First-principles data

We ran r2SCAN on CuScF5 (C2/c, monoclinic) (T/K = 300) and found that its frequency ω at which the normalized cumulative κ_L of 100 nm grains reaches 50% is 96 cm^-1 and its frequency ω at which the normalized cumulative κ_L of 100 nm grains reaches 90% is 360 cm^-1.
We ran r2SCAN on Sr2Cu4AlSi3 (P-4m2, tetragonal) and found that its electronic DOS at the Fermi energy is 0.39 per eV per atom.
When CdSbP (C2, monoclinic) is calculated with HSE06, the lowest optical phonon frequency at Γ (imaginary shown as negative) is 50.65 cm^-1.
When KSmSe2 (R-3m, rhombohedral) is calculated with r²SCAN+rVV10, the B_0 is 40 GPa.